{"compound": "half-Heusler YbPtSb", "system": "(110)-oriented surface, 11.5 Å thick film", "method": "HSE06", "DOS near EF (about ±0.2 eV) [states/eV per atom]": 0.537}
{"compound": "LaYSbAs", "space_group": "R3m", "method": "PBEsol", "DOS near EF (about ±0.2 eV) [states/eV per atom]": 0.159, "mean Fermi speed [10⁵ m/s]": 5.762, "Hill shear modulus [GPa]": 38.52, "Young's modulus (Voigt–Reuss–Hill average) [GPa]": 97.25, "C11 [GPa]": 114.7, "C12 [GPa]": 35.95}